Task: estimate the r2SCAN result for a neutral Au vacancy defect in Ca₆Au₅Ge [#65] (2b site (0.5, 0, 0), under Au-rich conditions).
Answer: energy of formation with atoms fixed at their unrelaxed positions 1.30 eV

Q: What does r2SCAN give for Gd₂Ti₄O₁₁ [#15]?
A: The electric field gradient V_zz at Gd is -8.11 ×10²¹ V/m², the asymmetry parameter of the electric field gradient at Gd is 0.89, the magnitude of the Gd quadrupole coupling constant is 249 MHz and the max. NQR freq. (Gd) is 140 MHz.

Q: What does vdW-DF-cx give for NbCoSe2 [P-4m2] (+3.6% biaxial strain in the (001) plane)?
A: The net spin moment is 0.11 μB/atom.

Q: What does r2SCAN give for TlBa₃RhO₆ [#167]?
A: The ΔH_f is -2.10 eV/atom.

Q: What does r2SCAN give for a neutral Se vacancy in Mo15Se19 [R-3c] (site 12c at 0 0 0.05, Se-rich)?
A: The energy of formation with atoms fixed at their unrelaxed positions is 2.77 eV and the change in net magnetic moment is 0.0 μB.

Q: What does r²SCAN+rVV10 give for the titanium digermanide (010)/Ag₃Sn (100) interface, lattice match 2?
A: The work of separation W_sep is 1.80 J/m^2, the shortest interatomic distance across the interface is 2.54 angstrom and the work function of TiGe₂ minus that of Ag₃Sn is 0.0237 eV.

Task: estimate the r2SCAN result for a neutral Al vacancy (site 4 of 4) in InGa2Al5N8 [Pmm2] (32-atom cell).
Answer: average outward breathing displacement of the defect's nearest neighbours 0.139 angstrom and largest atomic shift in the host crystal 0.157 angstrom

Task: estimate the r2SCAN result for YTiRu2 [P4/mmm].
Answer: number of electrons in occupied 4d states per Y atom 2.2, normalized first moment of the occupied Y 4d projected density of states about E_F -2.03 eV, number of electrons in occupied 3d states per Ti atom 2.7, normalized first moment of the occupied Ti 3d projected density of states about E_F -2.15 eV, number of electrons in occupied 4d states per Ru atom 7.4 and normalized first moment of the occupied Ru 4d projected density of states about E_F -2.02 eV

Task: estimate the HISS result for CoSi [Pnma].
Answer: calculated bandgap energy 0.00 eV

Q: What does HSE06 give for M-yttrium tantalate [#15] (uniaxially strained by +1% along [100])?
A: The lowest Γ-point phonon frequency excluding acoustic modes (imaginary reported as negative) is 111.8 cm^-1.

Q: What does HSE06 give for HgC4N2H4Br2 [C2/m]?
A: The calculated 1L band gap is 2.73 eV.

Q: What does r²SCAN+rVV10 shifted to the HSE06 gap give for C₂₀H₂₅NO₄ [#1]?
A: The RI (long-wavelength limit) is 1.68, the electronic part of the relative permittivity (ε_el) is 2.81, the n at 589 nm is 1.72, the long-wavelength Δn is 0.258, the birefringence (λ = 589 nm) is 0.311 and the Abbe number V_d is 22.

Q: What does r²SCAN+U give for V₃Si₂O₈ [#7]?
A: The single-crystal elastic constant C46 is -14.6 GPa.

Task: estimate the HSE06 result for a H interstitial defect complexed with an Y-on-Ca substitution in fluorite calcium fluoride (remark: the host may rearrange around Y_Ca–H_i(-1)).
Answer: magnetic moment (q = -1) 1 μB

Q: What does PBEsol give for In₃GaAl₂As₆ [#156]?
A: The average volume per atom is 25.4 Å³/atom.

Q: What does r2SCAN give for Sc₄Pd₂CuIn [#166]?
A: The 450 nm reflectance is 32 %, the 550 nm reflectance is 35 %, the 633 nm reflectance is 40 % and the 650 nm reflectance is 42 %.

Task: estimate the r2SCAN result for Rh₄Ir₅ [#139].
Answer: shear modulus 205 GPa and Young's modulus E 510 GPa

Q: What does HSE06 give for Ca on the Sn site in calcium stannate [#148] (remark: further charges may be stable)?
A: The E(0/-1) - E_VBM is 0.82 eV, the E_CBM - E(0/-1) is 3.97 eV, the E(-1/-2) - E_VBM is 1.62 eV and the E_CBM - E(-1/-2) is 3.18 eV.

Q: What does r²SCAN+SOC give for electrons in the conduction band of ZnAl₁₀O₁₆ [#160]?
A: The thermopower at 300 K for a doping level of 1e+18 cm⁻³ is -378 uV/K, the thermopower at 300 K for a doping level of 1e+19 cm⁻³ is -190 uV/K and the thermopower at 300 K for a doping level of 1e+20 cm⁻³ is -57 uV/K.

Q: What does r²SCAN+U+rVV10 give for HgMn3I8 [R-3m]?
A: The energy above the ground-state hull is 15 meV/atom, the density is 5.51 g/cm3 and the formation energy with SOC is -0.689 eV/atom.

Q: What does r²SCAN+U give for NaPu₂Cl₈ [#2]?
A: The Pu magnetic moment is 4.26 μB.

Task: estimate the r²SCAN+rVV10 result for CsCl-type rubidium chloride.
Answer: DOS effective mass m_d* of the conduction band 0.37 m₀, effective density of states for electrons at T = 300 K 5.7e+18 cm^-3, energy of the next conduction band above the lowest one 0.77 eV, m_h* 1.8 m₀, effective hole mass for density of states calculations 5.8 m₀ and effective density of states in the valence band at 300 K 3.5e+20 cm^-3

Q: What does HSE06 give for Zr₄ZnGa [#97]?
A: The average DOS within approximately ±0.4 eV of the Fermi level is 0.733 states/eV per atom.

Task: estimate the phonons at Γ and the response to a field (r²SCAN) result for In₄S₃ [#12] (temperature: 600, bands: hse06, carriers: holes, doping: 19).
Answer: low-frequency dielectric constant used as input to AMSET 20.1 and effective polar phonon frequency in energy units 19 meV

Task: estimate the r²SCAN+U result for lithium nickel oxide [#12].
Answer: electron effective mass m* 2.50 m₀

Task: estimate the r²SCAN+rVV10 result for C18H17Cl2NO5 [P1].
Answer: electron effective mass m* 3.20 m₀

Task: estimate the r2SCAN result for a single barium impurity atom in FeB-type titanium monosilicide (remark: it replaces Ti; with a chemical potential of -1.54 eV for the replaced atom).
Answer: dissolution energy from the elemental solute 5.19 eV

Task: estimate the r2SCAN result for Y₂PtGe₆ [#38].
Answer: ε″ (interband, 0.5 eV) 59, ε″ (interband, 0.75 eV) 49, ε″ (interband, 1 eV) 41, ε″ (interband, 1.25 eV) 33, ε″ (interband, 1.5 eV) 28 and ε″ (interband, 2 eV) 22

Task: estimate the r2SCAN result for Ti₃Mn₂C [#155].
Answer: density 5.31 g/cm3, cohesive energy E_c 4.98 eV/atom and density of states at the Fermi energy 0.74 per eV per atom

Task: estimate the r2SCAN result for Nd2TeO6 [P212121].
Answer: shear modulus 57.2 GPa, Young's modulus E 150 GPa, Poisson's ratio 0.31, density 6.54 g/cm3, inverse volume compressibility 128 GPa and universal anisotropy index A^U 0.10

Task: estimate the r2SCAN result for WNi₅Rh₆ [#12].
Answer: calculated bandgap energy 0.00 eV

Q: What does HSE06+BSE give for Cs₂RbAsF₆ [#225] (+1.6% [110] uniaxial strain, lateral dimensions fixed)?
A: The binding energy E_bind of the lowest momentum-direct exciton is 1.468 eV, the photon energy of the first optically allowed exciton resonance is 4.319 eV and the refractive index at 589 nm including excitonic effects is 1.661.